First-principles data

Calculations on an a-SiO$_{2}$/mostly crystalline HfO$_{2}$ interface with a 50/50 Be/Ti mixed-oxide layer with r2SCAN (remark: a learned potential made the glass) yield a threshold shift of 0.081 V, an added thickness of 1.770 Å and an energy per cation from its crystalline oxide of 0.299 eV.